[r2SCAN-L] L12 TiIr₃ (Pm3̄m, no. 221): unit cell volume = 58.18 Å³, number of atoms in the cell = 4, volume per atom = 14.55 Å³
[r2SCAN+SOC] tungsten titanium silicide (WTiSi₄) (P4/nmm, no. 129): unit cell volume = 164.4 Å³, number of atoms in the cell = 12
[MACE-MPA-0 (machine-learned potential)] VGe2 (Fddd): unit cell volume = 756.5 Å³, number of formula units Z = 16
[DFT (PBEsol)] Hf₄PtZn intermetallic (C2/m, no. 12): unit cell volume = 229.3 Å³, number of formula units Z = 2
[vdW-DF3-opt2] sodium yttrium ruthenium hydride (NaYRuH₆) (F4̄3m, no. 216): unit cell volume (36 atoms) = 337.5 Å³, volume per atom = 9.375 Å³
[PET-OMat-S+D3(BJ) (machine-learned potential)] 4H-ZnS (P6₃mc, no. 186): unit cell volume = 155.7 Å³, number of formula units Z = 4
[LAK] potassium lead tin antimonide (K₂PbSnSb₂) (P3m1, no. 156): unit cell volume (6 atoms) = 237.0 Å³
[r2SCAN+rVV10] sodium platinum selenide (Na₂PtSe₂) (Immm, no. 71): unit cell volume = 220.0 Å³, number of formula units Z = 2, volume per atom = 22.00 Å³
[r2SCAN meta-GGA] MnTiO₃-II (remark: not the ground state): unit cell volume (hexagonal axes) = 320.6 Å³, number of formula units Z = 6
[PBE+D3] GaAlBP₃ (P3m1, no. 156): unit cell volume = 105.3 Å³, number of atoms in the cell = 6, volume per atom = 17.55 Å³
[PET-OMat-S+D3(BJ) (machine-learned potential)] AgScTeS (I2₁2₁2₁, no. 24): unit cell volume (16 atoms) = 442.3 Å³
[HSE06 hybrid DFT] Sm₄GaSbS₉ (Aea2, no. 41): unit cell volume = 2754 Å³, number of atoms in the cell = 120
[HSE06 hybrid DFT] La₁₀MgCd intermetallic (I4/mmm, no. 139): unit cell volume = 869.4 Å³, number of formula units Z = 2
[AM05] MoAg intermetallic (Cmmm, no. 65): unit cell volume (4 atoms) = 63.03 Å³
[HSE06 hybrid DFT] W₂V₃ intermetallic (Fmmm, no. 69): unit cell volume = 284.1 Å³, number of atoms in the cell = 20
[SevenNet-l3i5 (machine-learned potential)] magnesium silver antimonide (Mg₁₄AgSb) (P6̄m2, no. 187): unit cell volume (16 atoms) = 358.1 Å³, volume per atom = 22.38 Å³